{"formula": "CdZnSe2", "sg": "R3m", "xc": "DFT-PBE", "wavenumber of the lowest-lying optical phonon at the Brillouin zone centre (negative if imaginary) [cm⁻¹]": 42.77}
{"formula": "LaAu3I6", "sg": "R-3", "xc": "r²SCAN+rVV10", "mass per unit volume [g/cm^3]": 6.37, "energy above the convex hull of competing phases [meV/atom]": 100, "atomisation energy per atom [eV atom⁻¹]": 3.07}
{"formula": "SbAs", "sg": "P213", "xc": "DFT-r2SCAN", "mass per unit volume [g/cm^3]": 5.56, "energy above the convex hull of competing phases [meV/atom]": 33, "atomisation energy per atom [eV atom⁻¹]": 2.68, "experimental value": "SbAs (hexagonal, R-3m): density 6 g/cm³ (298 K)"}
{"formula": "LuCuSe2", "sg": "P-42_1m", "xc": "r²SCAN+D4", "average volume per atom [Å3/atom]": 21.8}